AlB2-type BaGa2 (P6/mmm) was studied in r2SCAN meta-GGA, where its superconducting energy gap equals 0.12 meV, its relative spread of the superconducting gap equals 49 %, its London penetration depth λL equals 83 nm, its ξ equals 450 nm, its Sommerfeld constant γ including the electron-phonon factor (1 + λ) equals 6.5 mJ/(K² mol of formula units) and its sum of the spin-up and spin-down DOS at the Fermi energy equals 0.62 per eV per atom.
WMo2Se4Te2 (P3m1) was studied in r2SCAN+rVV10, where its computed VBM–CBM gap equals 0.6 eV.
Ce9YO20 (P-1) was studied in r2SCAN meta-GGA, where its electric field gradient (EFG) Vzz at yttrium nuclei equals 0.19 ×10²¹ V/m² and its EFG asymmetry parameter η at the Y site equals 0.66.
Mg6In5Sn (Cmmm) was studied in r2SCAN meta-GGA, where its average volume of magnesium atoms by Bader partitioning equals 8.2 Å3, its average volume of indium atoms by Bader partitioning equals 36.9 Å3 and its average volume of tin atoms by Bader partitioning equals 40.0 Å3.